DFT results

When Li₃NbTe₄ [P4̄3m, No. 215] is calculated with r2SCAN, the bulk modulus is 8 GPa. We ran r2SCAN on the As 3d core level of AuAsO₄ [C2/c, No. 15] (reference: arsenic, in space group 166) and found that its binding energy from the valence band top is 42.23 eV, its binding energy shift is 0.53 eV, its initial state part of the shift is -0.75 eV and its screening part of the shift is 1.28 eV. We ran r²SCAN+U on NaCo(SO₄)F·2H₂O [P2₁/m, No. 11] and found that its energy above hull is 0.0 meV/atom and its density is 2.84 g/cm³. When Cs₂Ag₂ZrSe₄ [C222, No. 21] is calculated with PBEsol, the elastic Debye temperature is 172.2 K.